First-principles data

| formula | symmetry | case | method | remark | result |
|---|---|---|---|---|---|
| Ir1 P1 Sb1 | P2$_1$/c | - | r2SCAN | - | highest polar LO phonon frequency 429 1/cm |
| Mg1 Ni1 Y2 | P4/mmm | - | r2SCAN | - | colour parameter L* 78; color coordinate a* -4; CIELAB b* (+ yellow, − blue) 2; colour coordinate C* (CIELAB) 4 |
| K2Pt(OH)6 | P-3 | - | HSE06 | - | theoretical minimum direct band gap 4.55 eV; theoretical band gap with SOC 4.53 eV; theoretical minimum direct band gap with spin-orbit coupling 4.53 eV |
| Ga1 Ni1 Rh1 Zn1 | Pmmm | - | r2SCAN | - | n(Ga 4s) per atom summed over filled states 1.2; gallium 4s band centre (filled states only, Fermi level at zero) -7.73 eV; n(Ga 4p) per atom summed over filled states 2.5; gallium 4p band centre (filled states only, Fermi level at zero) -4.45 eV |
| Fe(110) bonded to Ta$_3$N$_5$(011) | - | - | r²SCAN+rVV10 | - | interface spacing 0.45 angstrom |
| K5AuO2I2 | Pbam | - | r²SCAN+rVV10 shifted to the HSE06 gap | - | static index of refraction (electronic only) 1.82; high-frequency dielectric constant ε$_∞$ 3.33; n(589 nm) 1.87; long-wavelength birefringence 0.042; double refraction for 589 nm light 0.050; reciprocal dispersive power 25 |
| NiAs2O6 | P-31m | at 600 K | r²SCAN+U | - | a-axis phonon thermal conductivity κ$_{ph}$ 12 W/m-K; lattice thermal conductivity along the b axis 12 W/m-K; lattice part of the thermal conductivity along c 7.0 W/m-K |
| Cu6 Ga4 Sr1 | P$\bar{6}$m2 | - | r2SCAN | - | imaginary part of the interband dielectric function at 0.5 eV 111; imaginary part of the interband dielectric function at 0.75 eV 64; imaginary part of the interband dielectric function at 1 eV 43; imaginary part of the interband dielectric function at 1.25 eV 28; imaginary part of the interband dielectric function at 1.5 eV 18; imaginary part of the interband dielectric function at 2 eV 12 |
| Al3 Ga2 Ta1 | P$\bar{4}$m2 | lattice parameters set to HfGa$_2$Al$_3$ values | PBEsol | - | lowest ω$_{opt}$(Γ) (< 0 if imaginary) 92.41 1/cm |
| Au1 C1 Ni3 | Pm$\bar{3}$m | - | r2SCAN | - | formation enthalpy 0.11 eV per atom |
| Al8 Rh2 Ti1 | Immm | - | r2SCAN | - | plasma energy 3.13 eV; root-mean-square Fermi velocity 4.47 ×10⁵ m/s; ρ·λ 24.7 ×10⁻¹⁶ Ω m²; lowest free-carrier plasma energy 2.06 eV; plasma frequency along the direction where it is highest 4.51 eV; ρ × λ (best axis) 13.2 ×10⁻¹⁶ Ω m² |
| B2 Ca1 Co1 Ru2 | Cmmm | - | r2SCAN | - | formation enthalpy -0.29 eV per atom |
| hollandite TiO$_2$ | I4/m | - | PBEsol | - | lowest ω$_{opt}$(Γ) (< 0 if imaginary) 84.00 1/cm |
| B2S2O9 | C2 | sheet, 2 layers | HSE06+D3 | - | cleavage energy E$_{cl}$ 0.17 J/m2 |
| NiZr on amorphous Al2O3 | - | - | r²SCAN with HSE06 band edges | a learned potential made the glass; doubtful | E$_F$ − E$_v$ at the interface 4.622 eV |
| Ce(SO$_4$)$_2$·4H$_2$O | Fddd | - | r²SCAN+rVV10 | - | monolayer EA 5.95 eV; monolayer thickness t (top to bottom atomic plane) 5.11 angstrom; interlayer d-spacing of the bulk 6.67 angstrom; d$_{min}$ (interlayer, atom to atom) 1.67 angstrom |